According to DFT (r2SCAN), the 99Ru nuclear gamma resonance (NGR) spectrum of intermetallic Mn5Ru3 in Cmmm has a mean isomer shift δ with respect to metallic ruthenium of -0.05 mm/s.